Calculated properties

| compound | symmetry | case | method | result |
|---|---|---|---|---|
| K2CaCl4 | C2/m | - | DFT-r2SCAN | lowest q = 0 optical phonon frequency ν_opt (minus sign if imaginary) 70.47 cm-1; mean electronic dielectric constant ε∞ 2.468; mean long-wavelength refractive index 1.571 |
| NiCu2Al3 | P-3m1 | - | DFT-PBEsol | lowest q = 0 optical phonon frequency ν_opt (minus sign if imaginary) 113.3 cm-1; phonon-limited basal-plane resistivity at room temperature 6.906 uOhm cm; ρph(300 K) along c 7.579 uOhm cm; dimensionless electron–phonon coupling λel-ph 0.259; electronic MFP λe (T = 300 K) 20.59 nm |
| RuTiCN | Amm2, #38 | - | PET-OMat-S (machine-learned potential) | lowest q = 0 optical phonon frequency ν_opt (minus sign if imaginary) 83.09 cm-1 |
| MgLa3O | Pm-3m, #221 | - | WC | lowest q = 0 optical phonon frequency ν_opt (minus sign if imaginary) 78.57 cm-1 |
| GeS2 | P3121 | -1.5% biaxial strain in the (0001) plane | optB88-vdW | lowest q = 0 optical phonon frequency ν_opt (minus sign if imaginary) 65.83 cm-1 |
| NiPt2Pd | P4/mmm, #123 | - | PET-OMat-S (machine-learned potential) | lowest q = 0 optical phonon frequency ν_opt (minus sign if imaginary) 77.11 cm-1 |
| LaPdAs | P63/mmc, #194 | - | DFT-HSE06 | lowest q = 0 optical phonon frequency ν_opt (minus sign if imaginary) 30.70 cm-1 |
| AgGaTe2 | P3m1 | - | rVV10 | lowest q = 0 optical phonon frequency ν_opt (minus sign if imaginary) -31.82 cm-1 |